First-principles data

Mo₃Nb₄Ti₄ (space group C2/m, No. 12); r2SCAN meta-GGA; E_hull 39 meV/atom; E_coh 5.62 eV atom⁻¹; N(EF) 1.16 per eV per atom; γ_band 30.1 mJ/(mol K²); density ρ 7.61 g/cc
Ba3Ge2N2 (space group P21/m); r2SCAN+rVV10; S_vib at 50 K 35.7 J/(mol K); S_vib at 100 K 96.6 J/(mol K); S_vib at 200 K 186.9 J/(mol K); S_vib at 298 K 247.8 J/(mol K); S_vib at 600 K 363.3 J/(mol K); S_vib at 1000 K 451.5 J/(mol K)
VCrPd6 (space group P4/mmm); r2SCAN meta-GGA; E_hull 0.0 meV/atom; E_coh 4.33 eV atom⁻¹; N(EF) 1.01 per eV per atom; γ_band 19.04 mJ/(mol K²); density ρ 10.49 g/cc
Al₆AuCuTh₂ (space group P4mm, No. 99); r2SCAN meta-GGA; E_hull 2 meV/atom; E_coh 4.62 eV atom⁻¹; N(EF) 0.40 per eV per atom; γ_band 9.5 mJ/(mol K²); density ρ 7.55 g/cc; formation energy with SOC -0.558 eV atom⁻¹
AsPd₆Sc (space group P4/mmm, No. 123); r2SCAN meta-GGA; E_hull 113 meV/atom; E_coh 4.47 eV atom⁻¹; N(EF) 0.30 per eV per atom; γ_band 5.60 mJ/(mol K²); density ρ 10.23 g/cc
Cu₂Ga₃Mg (space group Immm, No. 71); r2SCAN meta-GGA; E_hull 57 meV/atom; E_coh 3.12 eV atom⁻¹; N(EF) 0.28 per eV per atom; γ_band 4.02 mJ/(mol K²); density ρ 6.43 g/cc
FMo₂O₃ (space group Cmcm, No. 63); r2SCAN+U; E_hull 42 meV/atom; N(EF) 0.08 per eV per atom; γ_band 1.20 mJ/(mol K²); density ρ 5.85 g/cc
NbPt₄Se₈Te₂ (space group P3m1, No. 156), at 1 GPa; PBEsol+DMFT; Sommerfeld coefficient γ 16.53 mJ/(mol K²)
InN₂Sc₄Sn (space group P-6m2, No. 187); r2SCAN meta-GGA; E_hull 40 meV/atom; E_coh 5.29 eV atom⁻¹; N(EF) 0.45 per eV per atom; γ_band 8.40 mJ/(mol K²); density ρ 5.38 g/cc; formation energy with SOC -1.372 eV atom⁻¹
BrNb₂Se₈ (space group I422, No. 97); r2SCAN+rVV10; E_hull 0.0 meV/atom; E_coh 3.99 eV atom⁻¹; N(EF) 0.10 per eV per atom; γ_band 2.4 mJ/(mol K²); density ρ 5.28 g/cc
Tl4VSe4 (space group I-42m); r2SCAN+rVV10; E_hull 105 meV/atom; E_coh 3.29 eV atom⁻¹; N(EF) 0.25 per eV per atom; γ_band 5.31 mJ/(mol K²); density ρ 6.44 g/cc; formation energy with SOC -0.442 eV atom⁻¹
P₃RbZn₄ (space group P4/mmm, No. 123); r2SCAN meta-GGA; CV at 50 K 72.0 J/(mol K); CV at 100 K 128.8 J/(mol K); CV at 200 K 173.6 J/(mol K); CV at 298 K 186.4 J/(mol K); CV at 600 K 196.0 J/(mol K); CV at 1000 K 198.4 J/(mol K)
PdPt₂Sr (space group R-3m, No. 166); r2SCAN meta-GGA; E_hull 4 meV/atom; E_coh 5.06 eV atom⁻¹; N(EF) 0.64 per eV per atom; γ_band 6.04 mJ/(mol K²); density ρ 12.62 g/cc; formation energy with SOC -0.722 eV atom⁻¹
FeGeNi (space group P6₃/mmc, No. 194); r2SCAN meta-GGA; E_hull 52 meV/atom; E_coh 4.53 eV atom⁻¹; N(EF) 0.47 per eV per atom; γ_band 3.30 mJ/(mol K²); density ρ 8.54 g/cc
Ca₃Fe₄Ga₄ (space group I-43m, No. 217); r2SCAN meta-GGA; E_hull 137 meV/atom; E_coh 3.52 eV atom⁻¹; N(EF) 0.64 per eV per atom; γ_band 16.5 mJ/(mol K²); density ρ 4.80 g/cc
La₃MnS₆ (space group Cmc2₁, No. 36); r2SCAN+rVV10; CV at 50 K 74 J/(mol K); CV at 100 K 154 J/(mol K); CV at 200 K 215 J/(mol K); CV at 298 K 233 J/(mol K); CV at 600 K 245 J/(mol K); CV at 1000 K 248 J/(mol K)